With a calculation of effective masses (r²SCAN on HSE06's structure, without spin-orbit coupling), we obtain for Zn2SeS in P-4m2 an average hole effective mass of 0.68 m_0, a DOS effective mass of electrons mde of 0.16 m_0, a m*e along the lightest axis of 0.17 m_0, an electron effective mass in the heaviest direction of 0.17 m_0, an energy separation to the next conduction band at the CBM of 1.46 eV and a valence-band DOS effective mass of 1.56 m_0.

With r²SCAN+rVV10, averaged at 300 K, we obtain for CuS5SnTa in P21/m an average hole effective mass of 1.32 m_0.

Calculations on FeRbSe2 in Immm with r²SCAN+rVV10, averaged at 300 K yield an average hole effective mass of 0.88 m_0.

With r²SCAN+D4, averaged at 300 K, we obtain for AgHgSI in Pmma an average hole effective mass of 1.74 m_0.

With r²SCAN+rVV10, averaged at 300 K, we obtain for CdI2-type germanium diiodide in P-3m1 an average hole effective mass of 1.09 m_0.

Calculations on BrCuSeZn in Pmmn with r²SCAN+D4, averaged at 300 K yield an average hole effective mass of 0.97 m_0.

With r²SCAN+rVV10, averaged at 300 K, we obtain for S2TlZn in P-3m1 an average hole effective mass of 0.58 m_0.

Calculations on Mg4As2S in Fd-3m with r²SCAN+rVV10, averaged at 300 K yield an average hole effective mass of 0.85 m_0.